Calculated properties

With DFT-r2SCAN, we obtain for Cs₂CrCl₄ (dicesium chromium tetrachloride) in I4/mmm a mean Cr spin magnetic moment including the spin polarization it induces of 4 μB.
Calculations on wurtzite AlP in P63mc (at 1 GPa) with DD-RSH-CAM yield a calculated VBM–CBM gap of 2.74 eV. Measurements on AlP (F-43m) at ambient pressure find a band gap of 2.45 eV (300 K).
Calculations on Fm-3m calcium fluoride (110) deposited on R-3c lanthanum aluminate (11-20), fit 2 with r²SCAN+rVV10 yield an interfacial work of separation of 1.04 J/m2, a shortest film–substrate distance of 2.27 angstrom and an interface dipole of -1.57 eV.
With DFT-HSE06, we obtain for Ti₃O₃N₂(100) surface in Cmcm (Ti₃O₃N₂ termination above Ti₃O₃N₂, from the bulk band edges) a surface EA of 3.67 eV.